Computed values

When orthorhombic Cr2Ti2CN3 (Imm2) is calculated with r²SCAN, the magnetic moment per formula unit is 5.06 μB.